{"formula": "PdCo6", "sg": "C2/m, monoclinic", "xc": "r²SCAN", "mean distance from the Co site to its 12 nearest neighbours [Å]": 2.525}